Computed values

crystal & functional & remark & harmonic lattice specific heat C$_{V}$ at 100 K [J/(g K)] & harmonic lattice specific heat C$_{V}$ at 150 K [J/(g K)] & harmonic lattice specific heat C$_{V}$ at 200 K [J/(g K)] & harmonic lattice specific heat C$_{V}$ at 250 K [J/(g K)] & harmonic lattice specific heat C$_{V}$ at room temperature [J/(g K)] & harmonic lattice specific heat C$_{V}$ at 400 K [J/(g K)] \\
\hline
indium-selenium glass (12 at.% In and 88 at.% Se) & r²SCAN+rVV10 & a learned potential made the glass & 0.222 & 0.257 & 0.273 & 0.282 & 0.287 & 0.292 \\